Calculated properties

BaBi₂O₄ (No. 12) ((100) biaxial strain, ε = +2.4%) was studied in rVV10, where its energy difference ΔE with respect to the unstrained lattice equals 4.819 meV atom⁻¹ and its average of the two in-plane principal stresses (tension taken as positive) equals 1.589 GPa.

Within EAM (force field), TiCo₂Pt (No. 123) ((001) biaxial strain, ε = -2.25%) (remark: doubtful: it relaxed to a cell whose proportions differ from the given one's by over 8%) is found to have an energy difference ΔE with respect to the unstrained lattice of 6.445 meV atom⁻¹ and an average of the two in-plane principal stresses (tension taken as positive) of -3.606 GPa.

MgBeSi2As4 (I-4) (-3% biaxial strain in the (001) plane) was studied in MACE-MPA-0 (machine-learned potential), where its energy difference ΔE with respect to the unstrained lattice equals 10.84 meV atom⁻¹ and its average of the two in-plane principal stresses (tension taken as positive) equals -2.644 GPa.

TlSiS₃ (No. 162) ((0001) biaxial strain, ε = +1.5%) was studied in PET-OMAD-S+D3(BJ) (machine-learned potential), where its energy difference ΔE with respect to the unstrained lattice equals 3.516 meV atom⁻¹ and its average of the two in-plane principal stresses (tension taken as positive) equals 1.805 GPa.

TiPt8 (I4/mmm) (-1% uniaxial strain along [001]) was studied in EAM (force field), where its energy difference ΔE with respect to the unstrained lattice equals 0.538 meV atom⁻¹ and its axial stress under uniaxial loading (tensile positive) equals -1.159 GPa.

Within rVV10, Li₂HfCl₆ (No. 148) (-1% strain applied along the [11-20] axis) is found to have an energy difference ΔE with respect to the unstrained lattice of 0.310 meV atom⁻¹ and an axial stress under uniaxial loading (tensile positive) of -0.448 GPa.

Within DFT (r2SCAN), Cd6S2Se3Te (Cm) (+1.6% biaxial strain in the (001) plane, other dimensions held) is found to have an energy difference ΔE with respect to the unstrained lattice of 4.959 meV atom⁻¹ and an average of the two in-plane principal stresses (tension taken as positive) of 1.680 GPa.

B1 ZnO (+1.5% strain applied along the [001] axis) was studied in DFT-LDA, where its energy difference ΔE with respect to the unstrained lattice equals 0.920 meV atom⁻¹ and its axial stress under uniaxial loading (tensile positive) equals 2.187 GPa.

LiZrRhSn (No. 216) ((001)-plane biaxial strain: -2.25%, cell clamped out of plane) was studied in DFT (PBEsol), where its energy difference ΔE with respect to the unstrained lattice equals 17.42 meV atom⁻¹ and its average of the two in-plane principal stresses (tension taken as positive) equals -7.809 GPa.

chalcopyrite CuInS₂ (No. 122) ((100) biaxial strain, ε = -3%) was studied in DFT (PBEsol), where its energy difference ΔE with respect to the unstrained lattice equals 9.144 meV atom⁻¹ and its average of the two in-plane principal stresses (tension taken as positive) equals -2.390 GPa.

CuV₂O₆ (No. 2) (uniaxial strain ∥ [001]: +1%, transverse dimensions constant) was studied in MACE-MPA-0+D3(BJ) (machine-learned potential), where its energy difference ΔE with respect to the unstrained lattice equals 0.385 meV atom⁻¹ and its axial stress under uniaxial loading (tensile positive) equals 1.014 GPa.

AuCu2Li (I-4m2) (+0.8% biaxial strain in the (110) plane) was studied in PET-OMAD-S (machine-learned potential), where its energy difference ΔE with respect to the unstrained lattice equals 0.929 meV atom⁻¹ and its average of the two in-plane principal stresses (tension taken as positive) equals 1.442 GPa.

Within r2SCAN+rVV10, SrLaAuSTe₂ (No. 63) ((001) biaxial strain, ε = +0.8%) is found to have an energy difference ΔE with respect to the unstrained lattice of 1.090 meV atom⁻¹ and an average of the two in-plane principal stresses (tension taken as positive) of 0.746 GPa.

Cs₂ZrBr₅I (No. 107) ((100) biaxial strain, ε = -1.6%) was studied in DFT (r2SCAN), where its energy difference ΔE with respect to the unstrained lattice equals 1.390 meV atom⁻¹ and its average of the two in-plane principal stresses (tension taken as positive) equals -0.369 GPa.

HfZrS₂Se₂ (No. 8) (uniaxial strain ∥ [010]: +3%, transverse dimensions constant) was studied in r2SCAN+D3(BJ), where its energy difference ΔE with respect to the unstrained lattice equals 8.567 meV atom⁻¹ and its axial stress under uniaxial loading (tensile positive) equals 3.711 GPa.

Pd₂Cu₁₃ (No. 2) ((001) biaxial strain, ε = +1.5%) was studied in PET-OMat-S (machine-learned potential), where its energy difference ΔE with respect to the unstrained lattice equals 2.684 meV atom⁻¹ and its average of the two in-plane principal stresses (tension taken as positive) equals 2.233 GPa.